Q: What does r2SCAN+rVV10 with dielectric-dependent hybrid r2SCAN band edges give for the indium phosphide (100) (F-43m)/AlInAs2(001) (P-4m2) [zincblende (100)] heterojunction, fit 4 (remark: not checked against measurements)?
A: The valence-band edge of InP above that of AlInAs2 is -0.20 eV and the conduction-band edge of InP above that of AlInAs2 is -0.26 eV.

Q: What does r2SCAN+rVV10 with HSE06 band edges give for the calcium selenide (100) (Fm-3m)/zirconia(001) (P42/nmc) heterojunction?
A: The valence-band edge of CaSe above that of ZrO2 is 3.62 eV and the conduction-band edge of CaSe above that of ZrO2 is 0.771 eV.